Calculated properties

- MgMnO4 (space group P-1, no. 2): HSE06 calculated direct gap E_g^dir 1.19 eV
- GaVO4 (space group Cmcm, no. 63): HSE06 calculated direct gap E_g^dir 4.85 eV, calculated band gap with SOC 4.76 eV
- NaSc2PaO6 (space group R3, no. 146): r2SCAN calculated direct gap E_g^dir 3.72 eV, calculated band gap with SOC 3.49 eV
- Rb2SnS3 (space group C2/m, no. 12): HSE06 calculated direct gap E_g^dir 3.41 eV, calculated band gap with SOC 3.41 eV, calculated lowest direct energy gap with spin–orbit effects 3.41 eV